DFT-r2SCAN predicts that TaTi2YO8 in C2/m has a band gap pressure coefficient of -23.8 meV/GPa, a calculated band gap volume deformation potential of 3.17 eV, a calculated direct band gap deformation potential ∂E_g,dir/∂ln V of 1.15 eV and a bulk modulus of 133 GPa.
r²SCAN+rVV10 predicts that the luzonite-type In0.75Ga0.25As (100) surface in P-43m (terminated by half a plane of In, with 2 As beneath) has an azimuthally averaged tensile surface stress of 0.4 N/m.
B3LYP predicts that Fe2BP3O12 in P63/m (at the r2SCAN+U geometry) has a calculated band gap E_g of 4.06 eV.
r²SCAN+rVV10 gives CaSr2Cs3Cl9 in P-3m1 a ΔH_f of -2.68 eV atom⁻¹.
r²SCAN+rVV10 predicts that a-As38Se33Ge29 (remark: a learned potential made the glass) has a clamped-ion relative permittivity of 12.2 and a static dielectric constant ε_0 of 18.0.
DFT-r2SCAN gives Sc2W2C3 in C2/m a C44 of 138 GPa, a C55 of 128 GPa, a C66 of 147 GPa, a C15 of 82.3 GPa, a C25 of 25.6 GPa and a C35 of 69.7 GPa.
r²SCAN+rVV10 predicts that SbS2 in C2/m has an exfoliation energy (E_exf) of 22.1 meV/Å².
DFT-r2SCAN predicts that Sc5InN5 in P4/mmm has a mean atomic volume of 12.9 Å³ per atom.
DFT-HSE06 predicts that half-Heusler NiTbSb has a Seebeck coefficient at zero doping and 300 K with 1/τ(E) ∝ DOS(E) of 676 μV/K, a Seebeck coefficient at zero doping and 600 K with 1/τ(E) ∝ DOS(E) of 342 μV/K and a Seebeck coefficient at zero doping and 900 K with 1/τ(E) ∝ DOS(E) of 226 μV/K.
DFT-r2SCAN predicts that La2Au3Si in Fmmm has a NN Au–Si separation of 2.48 angstrom and a NN La–Au separation of 3.24 angstrom.
DFT-r2SCAN gives HgAgPS4 in Pc a high-frequency dielectric constant of 6.60, an ε_ionic of 6.58, an optical index n of 2.57, a double refraction of 0.083, a normal-incidence reflectivity from ε_∞ of 0.193 and an α_e of 24.3 Å³ per formula unit.
DFT-r2SCAN gives GaInZn in P4/nmm a shear modulus μ of 12.5 GPa, a Young's modulus E of 34.9 GPa, a ν of 0.40, a density ρ of 7.08 g/cc, a bulk modulus of 55.7 GPa and a universal elastic anisotropy (A_U) of 0.59.